Within r²SCAN+rVV10, rhombohedral W<sub>3</sub>TeSe<sub>8</sub> [No. 166] is found to have an electronic DOS in a window of about ±0.4 eV centered on the Fermi energy of 0.651 states/eV per atom and a highest Gamma-point phonon wavenumber of the calculated cell of 237.8 cm⁻¹.
rhombohedral intermetallic Ti<sub>3</sub>Pd<sub>2</sub>Al<sub>2</sub> [No. 166] was studied in PBEsol, where its electronic DOS in a window of about ±0.4 eV centered on the Fermi energy equals 0.899 states/eV per atom, its spin polarisation of the electronic states near the Fermi level equals 6.75 % and its highest spin magnetic moment among all atomic sites equals 0.805 Bohr magnetons.